Calculated properties

At the DFT (PBEsol) level, hexagonal MoV4NbC6 (P-6m2, No. 187) shows a unit cell volume of 116.0 Å³ and a number of atoms in the cell of 12.
At the MACE-MPA-0 (machine-learned potential) level, tetragonal NiV8 (I4/mmm, No. 139) shows a unit cell volume of 235.4 Å³ and a number of formula units Z of 2.
At the r2SCAN meta-GGA level, NiP4 (Pc) shows a unit cell volume of 162.1 Å³ and a number of atoms in the cell of 10.
At the optB88-vdW level, hexagonal WHfSe2Te2 (P-6m2, No. 187) shows a unit cell volume of 152.2 Å³, a number of formula units Z of 1 and a volume per atom of 25.36 Å³.
According to r2SCAN+D3(BJ)-ATM, Ca2VO4 (Fd-3m) has a unit cell volume of 732.3 Å³, a number of formula units Z of 8 and a volume per atom of 13.08 Å³.
According to r2SCAN meta-GGA, orthorhombic Zr3SiO (Cmcm, No. 63) has a unit cell volume (Z = 4) of 330.0 Å³.
At the r2SCAN meta-GGA level, orthorhombic Ga2InN2As (Imm2, No. 44) shows a unit cell volume of 188.1 Å³ and a number of atoms in the cell of 12.
At the DFT (PBEsol) level, triclinic Zn2AgI5 (P1, No. 1) shows a unit cell volume of 292.1 Å³, a number of atoms in the cell of 8 and a volume per atom of 36.52 Å³.
According to r2SCAN+rVV10, Sn4TeSe3 (Pm) has a unit cell volume of 228.4 Å³ and a number of atoms in the cell of 8.
At the DFT (PBEsol) level, orthorhombic Zn3CdS2Se2 (Amm2, No. 38) shows a unit cell volume of 353.3 Å³ and a number of formula units Z of 2.
According to DFT (PBEsol), Fe4SbAs3S4 (P1) has a unit cell volume of 173.3 Å³ and a number of formula units Z of 1.
According to DFT (PBEsol), tetragonal V2CO (P4/mmm, No. 123) (remark: not the ground state) has a unit cell volume of 35.05 Å³ and a number of formula units Z of 1.
At the r2SCAN meta-GGA level, Mg2TaN3 (C2/m) shows a unit cell volume (Z = 4) of 249.4 Å³.
At the r2SCAN+D3(BJ) level, trigonal Pt2Hf2VS10 (P-3m1, No. 164) shows a unit cell volume of 298.3 Å³ and a number of atoms in the cell of 15.
According to rVV10, monoclinic W3Ta2S10 (Cm, No. 8) has a unit cell volume (30 atoms) of 570.8 Å³.
According to r2SCAN meta-GGA, cubic Ga2Mg6N (Fm-3m, No. 225) has a unit cell volume (Z = 4) of 630.4 Å³ and a volume per atom of 17.51 Å³.